First-principles data

We ran DFT-PBE on SeS (selenium monosulfide) [P4/mmm] and found that its volume of the conventional unit cell is 40.01 Å³ and its number of atoms in the cell is 2. When TiNiGeSi [Pmn21] is calculated with PET-OMat-S (machine-learned potential), the volume of the conventional unit cell is 111.1 Å³ and the number of atoms in the cell is 8. When Pb<sub>3</sub>C<sub>2</sub>Ge [P3m1] is calculated with PET-OMat-S (machine-learned potential), the volume of the conventional unit cell is 140.9 Å³ and the number of formula units Z is 1. We ran r²SCAN+U on CoB<sub>2</sub>O<sub>3</sub>F<sub>2</sub> [Cm] and found that its volume of the conventional unit cell is 156.3 Å³ and its number of formula units Z is 2.